tetragonal KSrTi2O6 [P4/mmm, no. 123]; WC; cell volume V (Z = 1): 118.9 Å³
trigonal Ag4CuIn3 [P3m1, no. 156]; PET-OMat-S (machine-learned potential); cell volume V: 157.8 Å³; number of atoms in the cell: 8
tetragonal RbTcN2 [I-42d, no. 122]; r²SCAN+rVV10; cell volume V (16 atoms): 291.7 Å³; volume per atom: 18.23 Å³
monoclinic Al2Ge2O7 [C2/c, no. 15]; r2SCAN; cell volume V: 505.1 Å³; number of formula units Z: 4
EuInBS3 [C2/m]; r²SCAN+rVV10; cell volume V (Z = 4): 576.7 Å³
monoclinic Ga3AlPAs3 [Cm, no. 8]; PBE; cell volume V: 367.1 Å³; number of formula units Z: 2
hexagonal BaZnOS [P63mc, no. 186]; PBEsol; cell volume V: 166.7 Å³; number of formula units Z: 2
orthorhombic Sr2Fe4GeP3 [Amm2, no. 38]; PBEsol; cell volume V: 317.7 Å³; number of formula units Z: 2
VRuRhZn [F-43m]; PBEsol; cell volume V: 208.9 Å³; number of formula units Z: 4
chalcopyrite ZnGeP2; r2SCAN; cell volume V (Z = 4): 317.9 Å³; volume per atom: 19.87 Å³
cubic MgRh3B [Pm-3m, no. 221]; r2SCAN; cell volume V (Z = 1): 67.45 Å³
cubic Sn3As4 [P-43m, no. 215]; r²SCAN+rVV10; cell volume V: 192.9 Å³; number of formula units Z: 1; volume per atom: 27.56 Å³
cubic Na3Bi; r²SCAN+rVV10; cell volume V: 429.1 Å³; number of atoms in the cell: 16; volume per atom: 26.82 Å³
rhombohedral ZnTiCl6 [R-3, no. 148]; PET-MAD-S 1.6 (machine-learned potential); cell volume V (hexagonal axes): 525.1 Å³; number of atoms in the cell: 24
tetragonal Cu4Hg8Ga3TaS16 [I-4, no. 82]; r2SCAN; cell volume V (64 atoms): 1429 Å³
pyrite-type PtP2 [Pa-3]; r2SCAN; cell volume V: 187.7 Å³; number of formula units Z: 4; volume per atom: 15.64 Å³